Computed values

| formula | symmetry | case | functional | remark | result | experimental value |
|---|---|---|---|---|---|---|
| K<sub>2</sub>Te<sub>3</sub> | Pnma | - | DFT-HSE06 | - | computed minimum direct band gap 1.52 eV; computed E<sub>g</sub>^SOC 1.23 eV; computed smallest same-k valence-to-conduction gap with SOC 1.41 eV | - |
| Ca2Co2Rh3B4 | Fmmm | - | DFT-r2SCAN | - | interband ε<sub>2</sub> at 0.5 eV 32; interband ε<sub>2</sub> at 0.75 eV 28; interband ε<sub>2</sub> at 1 eV 27; interband ε<sub>2</sub> at 1.25 eV 27; interband ε<sub>2</sub> at 1.5 eV 25; interband ε<sub>2</sub> at 2 eV 17 | - |
| YTe<sub>3</sub> | Cmcm | - | DFT-r2SCAN | - | a-axis lattice constant 4.301 Å; lattice parameter b 26.315 Å; unit-cell parameter c 4.372 Å | - |
| MoFeIr<sub>6</sub> | P4/mmm | - | DFT-r2SCAN | - | Fermi-level DOS including spin-orbit effects 0.62 per eV per atom | - |
| LiV<sub>3</sub>O<sub>8</sub> | P2<sub>1</sub>/m | - | BEEF-vdW | without LO-TO splitting | highest-frequency Γ mode without LO–TO splitting 1021 1/cm | - |
| ordered W<sub>0.5</sub>Mo<sub>0.5</sub>Si<sub>2</sub> (110) surface | P4/mmm | - | DFT-r2SCAN | - | vacuum work function 4.2 eV | - |
| NbMn<sub>4</sub>Ir | F-43m | - | DFT-r2SCAN | - | Fermi-level DOS including spin-orbit effects 0.59 per eV per atom; E<sub>coh</sub> (SOC) 4.37 eV per atom | - |
| CaSiF6·2H2O | P21/c, no. 14 | - | DFT-r2SCAN | - | heat of formation -2.6 eV per atom | formation enthalpy = -3393 kJ/mol for CaSiF6(H2O)2 (monoclinic, 298.15 K) |
| BiS<sub>2</sub> | C2/m | under uniaxial strain of +1.6% in the [001] direction | rev-vdW-DF2 | - | average electron effective mass 0.39 m_0 | - |
| Sc<sub>6</sub>GaS<sub>5</sub> | C2/m | - | DFT-r2SCAN | - | number of 3p electrons per sulfur atom in filled states 4.8; DOS-weighted average of E − E<sub>F</sub> over occupied S 3p states -5.40 eV | - |
| EuF<sub>3</sub> | P-3m1 | - | DFT-r2SCAN | - | E above hull 45 meV atom⁻¹; crystal binding energy relative to isolated atoms 5.15 eV per atom; ρ<sub>calc</sub> 5.58 g/cm3 | EuF3 (Pnma): density = 6.79 g/cm³ |
| LaCu<sub>3</sub>Fe<sub>4</sub>O<sub>12</sub> | Im-3 | - | r2SCAN+U | - | computed VBM–CBM gap 1.0 eV | - |
| Mg5NbO6 | C2/m | - | MS-PBEl | doubtful: a missing or small moment may come from starting with too little spin, or none | electronic density of states near the Fermi level (within about 0.4 eV) 0.575 states/eV per atom | - |
| RuCo<sub>2</sub>Ni<sub>2</sub> | R-3m | (0001)-plane biaxial strain: +0.8% | DFT-r2SCAN | without LO-TO splitting | highest-frequency Γ mode without LO–TO splitting 286 1/cm | - |
| Pb<sub>3</sub>SnGe<sub>4</sub>Te<sub>8</sub> (111) surface | Cm | - | r2SCAN+rVV10 | - | surface energy per unit area 0.4 J m-2 | - |
| chalcopyrite ZnSiAs2 | I-42d | Nd on Zn's site, in the growth that favours it most | r2SCAN with HSE06 band edges | - | energy of defect formation with the Fermi level at the gap centre 2.96 eV | - |
| RbLaCdTe<sub>3</sub> | Cmcm | - | r2SCAN+rVV10 | - | computed minimum direct band gap 2.06 eV; computed E<sub>g</sub>^SOC 1.85 eV | - |
| BaCoNiGe<sub>2</sub> | I-4m2 | - | DFT-r2SCAN | - | number of 4s electrons per germanium atom in filled states 1.6; DOS-weighted average of E − E<sub>F</sub> over occupied Ge 4s states -8.82 eV; number of 4p electrons per germanium atom in filled states 3.3; DOS-weighted average of E − E<sub>F</sub> over occupied Ge 4p states -2.92 eV | - |
| ordered Hf<sub>0.5</sub>Zr<sub>1.5</sub>Ga | Fmm2 | - | DFT-r2SCAN | - | nearest-neighbour Ga–Ga distance 2.70 Å; minimum Hf–Ga interatomic distance 2.86 Å; minimum Zr–Ga interatomic distance 2.86 Å; nearest-neighbour Zr–Zr distance 2.88 Å | - |
| Ti<sub>2</sub>Cu<sub>3</sub> | P4/nmm | - | DFT-r2SCAN | has imaginary modes | lowest phonon frequency ω<sub>min</sub> (imaginary shown as negative) -36 1/cm; upper limit of the phonon spectrum 322 1/cm | - |
| Bi12SnO20 | I23 | neutral Sn vacancy, Sn-rich | DFT-r2SCAN | - | defect formation energy (no ionic relaxation) 10.25 eV; total magnetic moment change ΔM 2 μB | - |
| TaNi<sub>2</sub>Te<sub>2</sub> | Pnma | neutral Ta vacancy defect (VTa), Ta-rich growth conditions | r2SCAN+rVV10 | ends as Ni on Ta's site beside a vacancy of Ni | defect formation energy 3.3 eV | - |
| Na4Ga3Ge3O12Br | P-43n | at 600 K | DFT-r2SCAN | - | frequency at which the normalised accumulated lattice thermal conductivity for 100 nm crystallites reaches 50% 40 1/cm; frequency at which the normalised accumulated lattice thermal conductivity for 100 nm crystallites reaches 90% 135 1/cm | - |
| rock-salt NdS (100) covered by cubic LaS (100) | - | - | r2SCAN+rVV10 | - | ideal work of separation (W<sub>sep</sub>) 1.63 J m-2; minimum distance across the interface d<sub>min</sub> 2.90 Å; Φ(LaS) − Φ(NdS) -0.357 eV | - |
| CN | Pnnm | T = 300 K | DFT-r2SCAN | - | median phonon group velocity (heat-carrying modes, minimum-κ direction) 6.3 km s⁻¹; median phonon lifetime (heat-carrying modes, minimum-κ direction) 47 ps | - |
| Tl2PaBr4Cl2 | C2/m | - | DFT-HSE06 | - | computed minimum direct band gap 2.80 eV | - |
| CuNiMnSe<sub>4</sub> | Imma | - | DFT-r2SCAN | - | unsigned quadrupole coupling constant (QCC) of Ni 2.83 MHz; highest zero-field quadrupole resonance frequency of the Ni nuclei 1.54 MHz; EFG V<sub>zz</sub> (Mn) 0.60 ×10²¹ V/m²; η of the EFG at Mn 0.85; unsigned quadrupole coupling constant (QCC) of Mn 4.81 MHz; highest zero-field quadrupole resonance frequency of the Mn nuclei 1.30 MHz | - |
| ZnSnO3 | - | sheet | HSE06+D3(BJ) | doubtful | ionisation energy 6.2 eV | - |
| CsFeMoO<sub>5</sub> | Cmcm | - | DFT-r2SCAN | - | magnetic moment per atom 0.0 Bohr magnetons per atom | - |
| SrCaCuGe<sub>3</sub> | Fmmm | - | DFT-r2SCAN | - | unscreened plasma frequency 1.94 eV; Fermi velocity v<sub>F</sub> (rms) 4.85 ×10⁵ m/s; ρ<sub>0</sub> × λ 65.1 ×10⁻¹⁶ Ω m²; minimum plasma frequency 1.45 eV; ħω_p (max) 2.29 eV; ρλ product along the best axis 45.9 ×10⁻¹⁶ Ω m² | - |
| NdCu4Be | P-6m2 | - | DFT-r2SCAN | - | heat of formation -0.1 eV per atom | - |
| Na2Mg2FeH8 | Pbam | (110) surface, ending in H over 2 Na, from the bulk band edges | DFT-HSE06 | - | surface EA 0.5 eV | - |